DFT results

compound; symmetry; case; method; remark; result
Al2AgLiSe4; I-42m, tetragonal; strained +5.4% in shear between [110] and [001]; PET-OMAD-S (machine-learned potential); -; "strain energy 3.945 meV atom⁻¹; τ 0.970 GPa"
ZrO2; P42/nmc; +2% uniaxial strain along [001]; PBEsol; -; "strain energy 3.768 meV atom⁻¹; stress along the uniaxial loading direction (positive for tension) 5.293 GPa"
rhombohedral germanium monotelluride; -; +2% strain applied along the [11-20] axis; WC; -; "strain energy 2.381 meV atom⁻¹; stress along the uniaxial loading direction (positive for tension) 1.533 GPa"
In3AlP3Sb; Pm, monoclinic; under uniaxial strain of +2.4% in the [100] direction, other dimensions fixed; PBEsol; -; "strain energy 4.103 meV atom⁻¹; stress along the uniaxial loading direction (positive for tension) 2.031 GPa"
cadmium sulphide; P42/mnm, tetragonal; -1.2% strain applied along the [110] axis; PBEsol; -; "strain energy 0.487 meV atom⁻¹; stress along the uniaxial loading direction (positive for tension) -0.494 GPa"
Ga2Ni4ZrHf3Sb2; C2, monoclinic; under uniaxial strain of +2.4% in the [001] direction, other dimensions fixed; PBEsol; -; "strain energy 7.444 meV atom⁻¹; stress along the uniaxial loading direction (positive for tension) 5.723 GPa"
Rh3Mn2Sb; P-3m1, trigonal; -1.5% biaxial strain parallel to (0001); PBEsol; doubtful; strain energy 7.626 meV atom⁻¹
Ir3Mg; Imm2, orthorhombic; -1.5% biaxial strain parallel to (001); PET-OMat-S (machine-learned potential); -; "strain energy 10.21 meV atom⁻¹; average in-plane stress (tensile positive) -7.591 GPa"